orthorhombic MgMnN2 (Pnma) by r²SCAN -> total magnetization per formula unit 0.00 Bohr magnetons
ScMnPd6 (P4/mmm) by r²SCAN -> total magnetic moment 0.00 μB per formula unit
HoRu2Ge2 (I4/mmm) by PBEsol+SOC (remark: other calculations of this phase find no net moment) -> total magnetic moment 3.57 μB per formula unit
tetragonal RbNaNb2O6 (P4mm) by r²SCAN -> magnetic moment per formula unit 0.00 μB
trigonal Ba8Ti3Nb4O24 (P-3m1) by HSE -> net magnetic moment 0.00 μB/formula unit
BaIr (R-3m) by r²SCAN (remark: doubtful: the run may have ended in a false, metastable or unconverged electronic or spin state) -> magnetic moment 0.83 μB per formula unit
NiTi2NbN5 (Cmcm) by r²SCAN -> magnetic moment 0.00 μB per formula unit
tetragonal ZnBeS2 (I-42d) by r²SCAN -> magnetic moment 0.00 μB/formula unit
tetragonal SrY8Co4 (I4/m) by r²SCAN -> magnetic moment 0.00 μB/formula unit
orthorhombic NiRu7B16 (Imm2) by r²SCAN -> net moment per formula unit 0.00 μB
BaPaP2 (R-3m) by r²SCAN (remark: the magnetic order is undecided) -> magnetic moment 0.00 μB/formula unit
tetragonal Ca2BN2 (I4/mmm) by r²SCAN -> magnetic moment 0.82 μB/formula unit
tetragonal Pd4CoNiIn6 (I4/mmm) by r²SCAN (remark: another spin order may be lower) -> net magnetic moment 1.60 μB per formula unit
Rb2LiAlF6 (P4/mmm) by r²SCAN -> total spin moment 0.00 μB/formula unit
orthorhombic PuPtAu (Imma) by GGA-PBE -> net moment 5.81 μB/formula unit
orthorhombic HfFeGa (Amm2) by r²SCAN -> total spin moment 0.65 μB per formula unit